Calculated properties

compound & space group & case & functional & remark & result \\
\hline
Pd1 Zn1 Zr6 & Pm$\bar{3}$, no. 200 & - & r²SCAN & - & volume magnetization μ$_{0M}$ 0.049 T; electron spin polarisation at ε$_{F}$ -2 % \\
Cl & Cmce, no. 64 & - & HSE06+BSE & - & binding energy E$_{bind}$ of the lowest momentum-direct exciton 3.418 eV; optical gap (lowest bright exciton) 3.329 eV \\
CsGdZnSe3 & Cmcm & - & r2SCAN+rVV10 and HSE06 & - & highest polar longitudinal optical phonon frequency 244 1/cm \\
Ga$_{2}$AsSb(110) contacted by CaGe & - & - & r2SCAN with HSE06 band edges & this method failed its lab check & φ$_{Bn}$ -0.04 eV; φ$_{Bp}$ 0.46 eV \\
Cd1 Cs2 Se2 & Ibam, no. 72 & - & r²SCAN & - & V/N 39.1 Å³ per atom \\
B2 Ir3 Na1 & P6/mmm, no. 191 & - & r²SCAN & - & ρλ figure of merit along the worst transport axis 16.3 ×10⁻¹⁶ Ω m² \\
In3 Mg1 Rh3 & R$\bar{3}$m, no. 166 & - & r²SCAN & - & electric field gradient V$_{zz}$ at Mg 2.13 ×10²¹ V/m²; asymmetry parameter of the electric field gradient at Mg 0.00; magnitude of C$_{Q}$(Mg) 10.3 MHz; frequency of the uppermost Mg NQR line 3.08 MHz; electric field gradient V$_{zz}$ at Rh 1.38 ×10²¹ V/m²; asymmetry parameter of the electric field gradient at Rh 0.42 \\
P4/mcc NbTe4(111) on R3m MoS2(0001) & - & - & r2SCAN+rVV10 & - & shortest film–substrate distance 3.32 Å; dipole-induced potential shift at the interface -0.228 eV \\
In1 Pd2 Sb1 Zr2 & I$\bar{4}$2d, no. 122 & - & r²SCAN & - & Pugh's ductility index (B/G) 2.18; longitudinal sound velocity v$_{L}$ 4.98 km s⁻¹; S-wave velocity V$_{S}$ 2.66 km s⁻¹; mean sound velocity v$_{m}$ 2.97 km s⁻¹; T$_{D}$ 318 K; κ$_{L}$,min 0.74 W/m·K \\
Cu1 Ni4 Zr1 & F$\bar{4}$3m, no. 216 & - & r²SCAN & metallic, and in good metals electrons carry most of the heat & electronic thermal conductivity from the Wiedemann–Franz law at 300 K 53 W/m·K; Pugh's ductility index (B/G) 2.16; longitudinal sound velocity v$_{L}$ 6.01 km s⁻¹; S-wave velocity V$_{S}$ 3.21 km s⁻¹; mean sound velocity v$_{m}$ 3.59 km s⁻¹; T$_{D}$ 462 K; κ$_{L}$,min 1.3 W/m·K \\
ZrPd7Ge2 & I4/mmm & - & r²SCAN & - & electric field gradient V$_{zz}$ at Zr -0.98 ×10²¹ V/m²; asymmetry parameter of the electric field gradient at Zr 0.00; magnitude of C$_{Q}$(Zr) 4.16 MHz; frequency of the uppermost Zr NQR line 1.25 MHz; electric field gradient V$_{zz}$ at Ge -0.43 ×10²¹ V/m²; asymmetry parameter of the electric field gradient at Ge 0.00 \\
B2 Sc1 W1 & P2/c, no. 13 & - & r²SCAN & - & 3d orbital population per Sc atom (occupied states) 2.0; occupied Sc 3d band center relative to the Fermi level -2.53 eV; 5d orbital population per W atom (occupied states) 4.8; occupied W 5d band center relative to the Fermi level -2.88 eV; 2p orbital population per B atom (occupied states) 2.6; occupied B 2p band center relative to the Fermi level -4.00 eV \\
ordered Ba$_{0.5}$Sr$_{0.5}$Ga$_{2}$O$_{4}$ & P$\bar{3}$1m, no. 162 & - & MACE-MPA-0 (machine-learned potential) & - & lowest zone-center optical phonon frequency (negative if imaginary) -62.64 1/cm \\
Ag1 Bi1 F6 Rb2 & Fm$\bar{3}$m, no. 225 & - & HSE06+BSE & - & binding energy E$_{bind}$ of the lowest momentum-direct exciton 2.407 eV; optical gap (lowest bright exciton) 3.870 eV; threshold energy for strong absorption (10 per micrometer) 3.690 eV \\
Gd2 O5 Re1 & I4/m, no. 87 & - & r2SCAN shifted to the HSE06 gap & - & ordinary refractive index at 589 nm 2.50; n (E ∥ c, λ = 589 nm) 2.67 \\
Ca2Zr7O16 & R-3 & holes & HSE06 + SOC & - & peak τ-scaled power factor σS²/τ at 300 K 6.8 ×10¹⁰ W/(m K² s); peak τ-scaled power factor σS²/τ at 600 K 12 ×10¹⁰ W/(m K² s); peak τ-scaled power factor σS²/τ at 900 K 15 ×10¹⁰ W/(m K² s) \\
Pt3 Tl2 & P6$_{3}$/mmc, no. 194 & - & r²SCAN & - & unscreened free-carrier plasma energy ħω_p 1.95 eV; lowest-energy plasmon 10.94 eV; solar absorptance at zero transmittance 39 %; luminous transmittance of a 10 nm thick film 14 %; spectral width of the hyperbolic regime 0.00 eV; ⟨ε$_{2}$^inter⟩ (800–2500 nm) 48 \\
Al2 Co3 Cu1 Hf2 & P3m1, no. 156 & - & r²SCAN & - & shear modulus 78.9 GPa; elastic modulus (E) 200 GPa; Poisson ratio 0.27; ρ 9.27 g/cm^3; incompressibility K 143 GPa; A^U 0.03 \\
MoSeTe & P63mc & - & HSE06 & - & theoretical VBM–CBM gap 1.11 eV \\
non-crystalline Mo$_{0.6}$W$_{0.4}$ & - & - & r²SCAN & a learned potential made the glass; some cells are partly ordered; this method failed its lab check & thermal conductivity (electron + phonon) at 100 K 2.70 W/m·K; thermal conductivity (electron + phonon) at 150 K 3.90 W/m·K; thermal conductivity (electron + phonon) at 200 K 5.06 W/m·K; thermal conductivity (electron + phonon) at 250 K 6.22 W/m·K; thermal conductivity (electron + phonon) at 400 K 9.68 W/m·K; thermal conductivity (electron + phonon) at 500 K 12.0 W/m·K \\
ordered Na$_{0.5}$Li$_{0.5}$BC & P$\bar{6}$m2, no. 187 & +3% uniaxial strain along [0001], other dimensions held & GGA-PBEsol & - & energy relative to the unstrained structure 4.473 meV/atom; applied uniaxial stress (σ > 0 for tension) 5.761 GPa \\
(001) Ge1 V5 surface & Cmmm, no. 65 & outermost layer V$_{2}$Ge, subsurface 3 V & r²SCAN & - & vacuum work function 3.81 eV \\
In3 Sr1 Y2 & P4/mmm, no. 123 & - & r²SCAN & - & V/N 28.6 Å³ per atom \\
Ge2 Mg1 Sr1 Zn2 & P$\bar{3}$m1, no. 164 & - & PET-MAD-S 1.6 (machine-learned potential) & - & bulk modulus 51 GPa \\
PbZrS3 & Pnma & - & r²SCAN & - & RMS atomic displacement (S, a axis, 298 K) 0.129 Å; √⟨u_b²⟩ of S at 298 K 0.096 Å; root mean square atomic displacement (S, ∥ c, 298 K) 0.105 Å \\
Fe3 Ni1 P2 & Pmc2$_{1}$, no. 26 & - & r²SCAN & - & volume magnetization μ$_{0M}$ 0.73 T; electron spin polarisation at ε$_{F}$ -60 % \\
Br6 Gd1 Pu1 & C2, no. 5 & - & r2SCAN+rVV10 shifted to the HSE06 gap & - & photon energy at which the direct absorption coefficient reaches 1 μm⁻¹ 3.75 eV; theoretical blueshift of the absorption onset from the bandgap 0.35 eV; photon energy at which the direct absorption coefficient reaches 10 μm⁻¹ 5.82 eV; absorption coefficient at 589 nm from direct transitions 0.00 per μm; ideal solar cell efficiency for a 0.5 μm thick absorber with direct absorption only 0.3 % \\
Ge3 Ni12 W1 & P4/mmm, no. 123 & - & r²SCAN & - & theoretical VBM–CBM gap 0.00 eV \\
MoCuAl4 & R-3m & - & GGA-PBEsol & without LO-TO splitting & maximum zone-center phonon frequency (no LO-TO splitting) 352 1/cm \\
Ga4 O7 Ra1 & Pnma, no. 62 & - & HSE06 & - & theoretical E$_{g}$^dir 4.47 eV; theoretical band gap with SOC 4.44 eV \\
ordered AgGa$_{0.5}$Al$_{0.5}$Te$_{2}$ & I$\bar{4}$, no. 82 & V$_{Te}^{0}$, Te-rich & r2SCAN+rVV10 & - & unrelaxed defect formation energy 3.76 eV; ΔM$_{net}$ 0.0 Bohr magnetons \\
In1 Sb1 Se4 & P2/m, no. 10 & at 300 K & r2SCAN+rVV10 & - & median heat-carrier speed in the most thermally conductive direction 1.9 km s⁻¹; median relaxation time of heat-carrying phonons along the highest-κ direction 8.9 ps \\